First-principles data

C11H10Cl2CuIN2S2(100) (P-1, triclinic), outermost layer Cl, subsurface H, from the bulk band edges
functional: r²SCAN+rVV10
surface ionisation energy: 4.7 eV

BaBi2B4O10(001) (P2_1/c, monoclinic), outermost layer O, subsurface BO3, BiO, BaBi, O, B, 2 B, O, O, 2 O, 2 O, O, O, 2 B, B, O and BaBi2O, from the bulk band edges
functional: HSE06
surface ionisation energy: 6.3 eV